| Formula | Symmetry | Functional | Result |
|---|---|---|---|
| monoclinic LiSr2SiO4F | No. 11 | r²SCAN+SOC | spin splitting ΔE_VB 0.00 meV; coefficient α of the SOC-induced valence-band spin splitting 0.00 eV Å; spin-orbit-induced spin splitting in the conduction band 0.00 meV; linear spin-splitting coefficient of the conduction band 0.00 eV Å |
| LaOCl(001)/Mg3NF3(100) | - | r²SCAN+rVV10 with HSE06 band edges | valence band discontinuity ΔE_v (positive if higher in the film) -3.06 eV; conduction band discontinuity ΔE_c (positive if higher in the film) -2.94 eV |